Calculations on tetragonal intermetallic Co2Pt3Cu (P4/mmm) with r2SCAN+rVV10 yield a density of states within about 0.4 eV of the Fermi energy of 0.723 states/eV per atom, a near-E_F spin polarization of -51.52 % and a largest local spin magnetic moment μ_spin of 2.192 μB.
With DFT-HSE06, we obtain for a neutral oxygen-site vacancy (site 6 of 8) in monoclinic niobium titanium oxide (NbTi3O8) (Cm) (simulation box of 36 atoms) a density of states within about 0.4 eV of the Fermi energy of 0.290 states/eV per atom.
Calculations on orthorhombic palladium platinum sulfide (PdPtS4) (Pca2_1) with DFT-r2SCAN yield a density of states within about 0.4 eV of the Fermi energy of 0.631 states/eV per atom.
Calculations on cubic lanthanum gadolinium selenide (La6GdSe8) (Fm-3m) (-2.4% equibiaxial strain in (001)) with DFT-HSE06 yield a density of states within about 0.4 eV of the Fermi energy of 0.383 states/eV per atom, a near-E_F spin polarization of 8.21 %, a largest local spin magnetic moment μ_spin of 7.122 μB, an energy relative to the unstrained structure of 18.89 meV/atom and a half-trace of the in-plane stress tensor (compression negative) of -4.594 GPa.
With DFT-r2SCAN, we obtain for a neutral rhodium-on-indium antisite in orthorhombic rhodium indium phosphide (Rh2InP) (Pmmn) (simulation box of 32 atoms) a density of states within about 0.4 eV of the Fermi energy of 0.404 states/eV per atom.
With GAM, we obtain for orthorhombic intermetallic Mg2Hf2Zn3Cd (Fmmm) a density of states within about 0.4 eV of the Fermi energy of 0.414 states/eV per atom and a MgHfZn2–MgHfCd2 mixing energy (P4/mmm endmembers as reference) of 25.94 meV/atom.
Calculations on a neutral Pd-on-Cu antisite (5-fold site) in La2PdCu3Ge4 (P-4m2) (30-atom cell) with BEEF-vdW yield a density of states within about 0.4 eV of the Fermi energy of 0.461 states/eV per atom.
Calculations on substitutional antimony on the silicon site (site 3 of 5) in orthorhombic vanadium cobalt nickel silicide (VCoNi3Si7) (Amm2) (1-in-14 replacement) with BLYP yield a density of states within about 0.4 eV of the Fermi energy of 0.449 states/eV per atom.
Measurements on Mn3ZnC (Pm-3m) find an ordered moment of 1.6 μB (cubic, for Mn, ferromagnetic cubic phase, between 233 K and 380 K). With DFT-HSE06, we obtain for cubic manganese zinc carbide (Mn3ZnC) (Pm-3m) a density of states within about 0.4 eV of the Fermi energy of 0.180 states/eV per atom, a near-E_F spin polarization of 19.46 % and a largest local spin magnetic moment μ_spin of 3.662 μB.
With HSEsol, we obtain for CrB-type nickel monoboride a density of states within about 0.4 eV of the Fermi energy of 0.185 states/eV per atom.
Calculations on monoclinic Sr2YScAg4Zn4 (C2/m) (+2.25% [001]/[010] shear strain) with DFT-PBEsol yield a density of states within about 0.4 eV of the Fermi energy of 0.727 states/eV per atom, an energy relative to the unstrained structure of 0.580 meV/atom and a shear stress of 0.420 GPa.
With DFT-r2SCAN, we obtain for a neutral aluminum-site vacancy in cubic intermetallic HfIrCoAl (F-43m) (simulation box of 32 atoms) a density of states within about 0.4 eV of the Fermi energy of 0.343 states/eV per atom, a near-E_F spin polarization of 40.26 %, a total magnetic moment per cell of 5.139 μB and a largest local spin magnetic moment μ_spin of 1.160 μB.
With rVV10, we obtain for a neutral copper-site vacancy (11-fold site) in orthorhombic Cu2Te (copper(I) telluride) (Cmcm) (simulation box of 36 atoms) a density of states within about 0.4 eV of the Fermi energy of 0.459 states/eV per atom.
Calculations on cubic hafnium zirconium nitride (Hf3ZrN) (Pm-3m) with DFT-PBEsol yield a density of states within about 0.4 eV of the Fermi energy of 0.809 states/eV per atom.
With DFT-r2SCAN, we obtain for Hf4RuCo (P4/mmm) a density of states within about 0.4 eV of the Fermi energy of 0.883 states/eV per atom, a near-E_F spin polarization of -3.37 % and a largest local spin magnetic moment μ_spin of 1.422 μB.
Calculations on trigonal hafnium tantalum niobium carbide (Hf3Ta2NbC6) (P-3m1) with DFT-HSE06 yield a density of states within about 0.4 eV of the Fermi energy of 0.233 states/eV per atom.
With optB88-vdW, we obtain for monoclinic intermetallic SrMg8Zn4 (C2/m) (remark: doubtful) a density of states within about 0.4 eV of the Fermi energy of 0.390 states/eV per atom.
Calculations on Ag3VSe4 (Ima2) with DFT-PBEsol yield a density of states within about 0.4 eV of the Fermi energy of 0.454 states/eV per atom, a near-E_F spin polarization of 26.62 %, a largest local spin magnetic moment μ_spin of 0.559 μB and a relative energy vs. P-43m ordering of 139.7 meV/atom.
Calculations on monoclinic intermetallic MgZrGa6 (C2/m) (C2/m ordering) with DFT-r2SCAN yield a density of states within about 0.4 eV of the Fermi energy of 0.357 states/eV per atom and a relative energy vs. P4/mmm ordering of -0.718 meV/atom.
With DFT-PBEsol, we obtain for hexagonal chromium gallium carbide (Cr3GaC2) (P6_3/mmc) ([11-20] axis strained by +1%, remaining dimensions unchanged) a density of states within about 0.4 eV of the Fermi energy of 0.981 states/eV per atom, a near-E_F spin polarization of 6.05 %, a largest local spin magnetic moment μ_spin of 0.707 μB, an energy relative to the unstrained structure of 1.033 meV/atom and a stress along the uniaxial loading direction (positive for tension) of 3.250 GPa.
With DFT-r2SCAN, we obtain for cubic NpO (neptunium monoxide) (Fm-3m) (remark: doubtful) a density of states within about 0.4 eV of the Fermi energy of 0.856 states/eV per atom and a near-E_F spin polarization of 42.27 %.
With r2SCAN+rVV10, we obtain for a neutral platinum-on-aluminum antisite in tetragonal intermetallic RuPtNi2Al4 (P4/mmm) (simulation box of 32 atoms) a density of states within about 0.4 eV of the Fermi energy of 0.359 states/eV per atom.
Calculations on substitutional calcium on the magnesium site in tetragonal magnesium vanadium oxide (MgV2O4) (I4_1/amd) (1-in-4 replacement) with DFT-PBEsol (remark: not the ground state) yield a density of states within about 0.4 eV of the Fermi energy of 0.607 states/eV per atom, a near-E_F spin polarization of 75.98 %, a total magnetic moment per cell of 15.39 μB and a largest local spin magnetic moment μ_spin of 1.574 μB.
With DFT-r2SCAN, we obtain for Hf2TiN (Cmmm) a density of states within about 0.4 eV of the Fermi energy of 0.586 states/eV per atom.
With DFT-r2SCAN, we obtain for monoclinic intermetallic SrPdIn3Ga (Cm) (-0.5% uniaxial deformation along [010]) a density of states within about 0.4 eV of the Fermi energy of 0.364 states/eV per atom.
Calculations on a neutral nickel-site vacancy in tetragonal yttrium platinum nickel carbide (Y2PtNiC) (P4/mmm) (simulation box of 30 atoms) with DFT-r2SCAN yield a density of states within about 0.4 eV of the Fermi energy of 0.508 states/eV per atom.
With OFR2, we obtain for substitutional zirconium on the tantalum site in orthorhombic intermetallic Ta2Au (Fmmm) (with 12.5% zirconium) a density of states within about 0.4 eV of the Fermi energy of 0.749 states/eV per atom.
With DFT-HSE06, we obtain for Nb substituting for Sn in alpha-Sn (Fd-3m) (1 in 32) a density of states within about 0.4 eV of the Fermi energy of 0.209 states/eV per atom.
Calculations on tetragonal niobium molybdenum germanide (Nb4MoGe3) (I4/mcm) with DFT-PBEsol yield a density of states within about 0.4 eV of the Fermi energy of 0.581 states/eV per atom, a polycrystalline shear modulus in the Voigt-Reuss-Hill approximation of 108.5 GPa, a Young's modulus (Voigt–Reuss–Hill average) of 276.7 GPa, an elastic stiffness constant C11 of 380.7 GPa, an elastic stiffness constant C12 of 141.7 GPa and an elastic stiffness constant C13 of 111.2 GPa.
Calculations on cubic intermetallic V3W (Fm-3m) with WC yield a density of states within about 0.4 eV of the Fermi energy of 1.373 states/eV per atom.
Calculations on trigonal TiSn3S7Te (P3m1) (+1.2% uniaxial deformation along [11-20]) with r2SCAN+rVV10 (remark: doubtful: the average over energy may be far from the value at the Fermi level itself, and can even change the other way) yield a density of states within about 0.4 eV of the Fermi energy of 0.268 states/eV per atom.
With HSE06+D3(BJ), we obtain for tetragonal NbSiSe (P4/nmm) a density of states within about 0.4 eV of the Fermi energy of 0.337 states/eV per atom.